cubic PdGaGe (No. 216) was studied in r²SCAN, where its E_hull equals 121 meV atom⁻¹, its atomisation energy per atom equals 3.92 eV/atom, its total DOS at the Fermi energy equals 0.30 per eV per atom, its bare linear specific-heat coefficient γb equals 2.13 mJ/(mol K²) and its mass density equals 7.83 g/cm3.

tetragonal AgIn₁₂Bi₃ (No. 123) was studied in r²SCAN, where its E_hull equals 82 meV atom⁻¹, its atomisation energy per atom equals 2.37 eV/atom, its total DOS at the Fermi energy equals 0.42 per eV per atom, its bare linear specific-heat coefficient γb equals 15.7 mJ/(mol K²), its mass density equals 8.03 g/cm3 and its DFT+SOC formation energy equals 0.036 eV/atom.

rhombohedral Sc₂CrZrS₆ (No. 146) was studied in r²SCAN, where its E_hull equals 67 meV atom⁻¹, its atomisation energy per atom equals 5.26 eV/atom, its total DOS at the Fermi energy equals 0.30 per eV per atom, its bare linear specific-heat coefficient γb equals 7.0 mJ/(mol K²) and its mass density equals 3.44 g/cm3.

YSc2AlO (P4/mmm) was studied in r²SCAN, where its E_hull equals 27 meV atom⁻¹, its atomisation energy per atom equals 5.24 eV/atom, its total DOS at the Fermi energy equals 0.74 per eV per atom, its bare linear specific-heat coefficient γb equals 8.70 mJ/(mol K²) and its mass density equals 4.04 g/cm3.

monoclinic La₄IrPd₂ (No. 12) was studied in r²SCAN, where its E_hull equals 57 meV atom⁻¹, its atomisation energy per atom equals 5.15 eV/atom, its total DOS at the Fermi energy equals 0.75 per eV per atom, its bare linear specific-heat coefficient γb equals 12.46 mJ/(mol K²), its mass density equals 7.93 g/cm3 and its DFT+SOC formation energy equals -0.706 eV/atom.

cubic ZrPdCu₄ (No. 216) was studied in r²SCAN, where its E_hull equals 0.0 meV atom⁻¹, its atomisation energy per atom equals 4.57 eV/atom, its total DOS at the Fermi energy equals 0.30 per eV per atom, its bare linear specific-heat coefficient γb equals 4.32 mJ/(mol K²) and its mass density equals 9.29 g/cm3.

Within r²SCAN, tetragonal RbRuIrAs₂ (No. 119) is found to have an E_hull of 0.0 meV atom⁻¹, an atomisation energy per atom of 4.55 eV/atom, a total DOS at the Fermi energy of 0.23 per eV per atom, a bare linear specific-heat coefficient γb of 2.70 mJ/(mol K²), a mass density of 7.65 g/cm3 and a DFT+SOC formation energy of -0.557 eV/atom.

Within r²SCAN, monoclinic La₅Pt₂ (No. 15) is found to have an E_hull of 16 meV atom⁻¹, an atomisation energy per atom of 5.22 eV/atom, a total DOS at the Fermi energy of 1.09 per eV per atom, a bare linear specific-heat coefficient γb of 17.92 mJ/(mol K²), a mass density of 8.13 g/cm3 and a DFT+SOC formation energy of -0.777 eV/atom.